Ga2PAs [Cm, no. 8] / PBE / cell volume V (8 atoms): 178.2 Å³ / volume per atom: 22.27 Å³
Sn3SO6 [Cmcm] / rev-vdW-DF2 / cell volume V (40 atoms): 680.6 Å³ / volume per atom: 17.02 Å³
In5PAs3Sb [Imm2, no. 44] / PET-MAD-S 1.6+D3(BJ) (machine-learned potential) / cell volume V: 572.6 Å³ / number of atoms in the cell: 20
SrMg2InGe [I4mm, no. 107] / r2SCAN / cell volume V (Z = 6): 764.0 Å³
Co15V(TeO3)8F16 [P1, no. 1] / r2SCAN+U / cell volume V (64 atoms): 807.7 Å³
Cd3Zn [Pm-3m, no. 221] / SevenNet-l3i5 (machine-learned potential) / cell volume V: 83.52 Å³ / number of atoms in the cell: 4
SmIrGe2 [Immm, no. 71] / r2SCAN / cell volume V (32 atoms): 621.8 Å³ / volume per atom: 19.43 Å³
RaPbI4 [C2/m, no. 12] / r2SCAN+rVV10 / cell volume V: 581.0 Å³ / number of formula units Z: 2